DFT results

compound  symmetry  case  method  result
Sc₃Ru₂Tl  P4/mmm, #123  -  PBEsol+DMFT  electronic heat capacity coefficient γ 7.206 mJ/(mol K²)
Na₂MnScTe₄  P2/m, #10  -  r2SCAN+rVV10  energy above hull 30 meV/atom; cohesive energy 3.54 eV/atom; states at Fermi level 0.27 per eV per atom; unenhanced Sommerfeld coefficient 5.04 mJ/(mol K²); density 4.93 g/cm³; formation energy with spin-orbit coupling -1.039 eV/atom
Cu2ZnMnTe4  I-42m  -  r2SCAN+rVV10  vibrational entropy (50 K) 64.0 J/(mol K); vibrational entropy (100 K) 146.4 J/(mol K); vibrational entropy (200 K) 263.2 J/(mol K); vibrational entropy (298 K) 338.4 J/(mol K); vibrational entropy (600 K) 475.2 J/(mol K); vibrational entropy (1000 K) 576.8 J/(mol K)
Co8NiIr  P3m1  -  PBEsol+DMFT  electronic heat capacity coefficient γ 149.9 mJ/(mol K²)
Ta₁₆C₈SbAs₇  P6̄m2, #187  -  r2SCAN, harmonic  ratio of the lowest phonon gap's upper edge to its lower (1 if there is no gap) by r2SCAN 2.07; zero-point energy by r2SCAN 49.2 meV per atom; vibrational entropy at 298 K by r2SCAN 861 J/(mol K)
Sc₂Co₃Ga  P6₃/mmc, #194  -  PBEsol+DMFT  electronic heat capacity coefficient γ 30.810 mJ/(mol K²)
IrCo₆Ni₅  Cmmm, #65  uniaxial strain ε = +4.5% along [001]  PBEsol+DMFT  electronic heat capacity coefficient γ 282.8 mJ/(mol K²)
LiCd₃  P6₃/mmc, #194  -  r2SCAN  energy above hull 0.0 meV/atom; cohesive energy 1.38 eV/atom; states at Fermi level 0.27 per eV per atom; unenhanced Sommerfeld coefficient 2.56 mJ/(mol K²); density 7.30 g/cm³
LaGa3Ge  Cmcm  -  r2SCAN  energy above hull 84 meV/atom; cohesive energy 3.73 eV/atom; states at Fermi level 0.36 per eV per atom; unenhanced Sommerfeld coefficient 4.20 mJ/(mol K²); density 6.67 g/cm³
Sc₄PS₄  I4/m, #87  -  r2SCAN  energy above hull 83 meV/atom; cohesive energy 5.50 eV/atom; states at Fermi level 0.28 per eV per atom; unenhanced Sommerfeld coefficient 5.85 mJ/(mol K²); density 3.15 g/cm³
Co2C  Pnnm  -  r2SCAN  isochoric heat capacity (50 K) 6.9 J/(mol K); isochoric heat capacity (100 K) 25.2 J/(mol K); isochoric heat capacity (200 K) 46.8 J/(mol K); isochoric heat capacity (298 K) 57.9 J/(mol K); isochoric heat capacity (600 K) 69.6 J/(mol K); isochoric heat capacity (1000 K) 72.9 J/(mol K)
L12 Pt₃Ni  Pm3̄m, #221  shear strain of +6.75% between the [110] and [001] directions  PBEsol+DMFT  electronic heat capacity coefficient γ 26.072 mJ/(mol K²)
BaLa2TiO5  Immm  -  r2SCAN+U  energy above hull 42 meV/atom; states at Fermi level 0.03 per eV per atom; unenhanced Sommerfeld coefficient 0.63 mJ/(mol K²); density 6.40 g/cm³
Sc₂MgRh₃  P4/mmm, #123  -  r2SCAN  energy above hull 13 meV/atom; cohesive energy 5.27 eV/atom; states at Fermi level 0.31 per eV per atom; unenhanced Sommerfeld coefficient 4.32 mJ/(mol K²); density 7.35 g/cm³
TaNiGe  P6̄2m, #189  -  PBEsol+DMFT  electronic heat capacity coefficient γ 5.286 mJ/(mol K²)
Ca5RhAg4  P4/mmm  -  r2SCAN  energy above hull 37 meV/atom; cohesive energy 3.02 eV/atom; states at Fermi level 0.62 per eV per atom; unenhanced Sommerfeld coefficient 14.5 mJ/(mol K²); density 5.13 g/cm³
barium diazenide (BaN2)  I4/mmm, #139  -  PBEsol  lowest optical phonon at the zone centre (negative if imaginary) 222.9 cm⁻¹; mean linear thermal expansion coefficient at 300 K 16.54 10⁻⁶/K; thermal expansion coefficient across the c axis at 300 K 20.11 10⁻⁶/K; thermal expansion coefficient along the c axis at 300 K 9.402 10⁻⁶/K; mean Grüneisen parameter at 300 K 1.615; heat capacity at constant pressure at 300 K 63.60 J/(mol K)
Rh2Au2Zn3  R-3m  -  r2SCAN  energy above hull 96 meV/atom; cohesive energy 3.44 eV/atom; states at Fermi level 0.23 per eV per atom; unenhanced Sommerfeld coefficient 3.85 mJ/(mol K²); density 12.42 g/cm³; formation energy with spin-orbit coupling -0.283 eV/atom
HfZrNbN₂  R3m, #160  -  PBEsol+DMFT  electronic heat capacity coefficient γ 4.775 mJ/(mol K²)
WC-type ruthenium monoboride (RuB)  -  -  r2SCAN  heat capacity at constant pressure at 300 K 37.8 J/(mol K); specific heat at 300 K 0.338 J/(g K); electrons part of heat capacity 0.4 J/(mol K)
WCuSi  C2/m, #12  -  PET-MAD, harmonic, on a structure that the potential relaxed and DFT didn't  ratio of the lowest phonon gap's upper edge to its lower (1 if there is no gap) by a learned potential 1.03; zero-point energy by a learned potential 39.1 meV per atom; vibrational entropy at 298 K by a learned potential 84.9 J/(mol K)
SrTi₂N₃  Immm, #71  -  r2SCAN  energy above hull 48 meV/atom; cohesive energy 5.93 eV/atom; states at Fermi level 0.36 per eV per atom; unenhanced Sommerfeld coefficient 5.04 mJ/(mol K²); density 4.98 g/cm³
Mn₂ZrGe₂  -  (100) thin film, thickness t ≈ 8 Å (ordered-cell indices), Ti substitution at the outermost Mn sites  PBEsol+DMFT  electronic heat capacity coefficient γ 14.935 mJ/(mol K²)
MgNiAl₂  Cmcm, #63  -  r2SCAN  lowest optical phonon at the zone centre (negative if imaginary) 137.8 cm⁻¹; mean linear thermal expansion coefficient at 300 K 12.65 10⁻⁶/K; mean Grüneisen parameter at 300 K 1.488; heat capacity at constant pressure at 300 K 91.96 J/(mol K); entropy at 298.15 K 100.96 J/(mol K)
magnesium chromate(VI) (MgCrO4)  Cmcm, #63  -  PET-OMAD-S (machine-learned potential)  mean linear thermal expansion coefficient at 300 K 12.76 10⁻⁶/K; mean Grüneisen parameter at 300 K 0.946; heat capacity at constant pressure at 300 K 108.30 J/(mol K); entropy at 298.15 K 105.78 J/(mol K)
Pd3Sn  Fm-3m  -  PBEsol+DMFT  electronic heat capacity coefficient γ 3.508 mJ/(mol K²)
NiGeWO₆  Pbcn, #60  -  PET-OMat, harmonic, at constant volume, on a structure that the potential relaxed and DFT didn't  harmonic heat capacity at 298 K by a learned potential 165.6 J/(mol K)
Y₆Fe₂Sn  Immm, #71  -  r2SCAN  energy above hull 70 meV/atom; cohesive energy 4.34 eV/atom; states at Fermi level 0.75 per eV per atom; unenhanced Sommerfeld coefficient 15.93 mJ/(mol K²); density 5.32 g/cm³; formation energy with spin-orbit coupling -0.193 eV/atom
PtPdNi₂Si₂  P4mm, #99  -  PBEsol+DMFT  electronic heat capacity coefficient γ 2.076 mJ/(mol K²)
Ni3V(PO4)4  Pm  -  r2SCAN+U  energy above hull 107 meV/atom; states at Fermi level 0.07 per eV per atom; unenhanced Sommerfeld coefficient 3.8 mJ/(mol K²); density 3.83 g/cm³
FeCoAl2  Fm-3m  -  PET-OMAD-S (machine-learned potential)  lowest optical phonon at the zone centre (negative if imaginary) 245.4 cm⁻¹; mean linear thermal expansion coefficient at 300 K 9.542 10⁻⁶/K; mean Grüneisen parameter at 300 K 1.675; heat capacity at constant pressure at 300 K 86.88 J/(mol K); entropy at 298.15 K 84.24 J/(mol K)
Rb₂CdP₂O₇  P2₁/c, #14  -  r2SCAN  isochoric heat capacity (50 K) 71 J/(mol K); isochoric heat capacity (100 K) 121 J/(mol K); isochoric heat capacity (200 K) 178 J/(mol K); isochoric heat capacity (298 K) 212 J/(mol K); isochoric heat capacity (600 K) 265 J/(mol K); isochoric heat capacity (1000 K) 284 J/(mol K)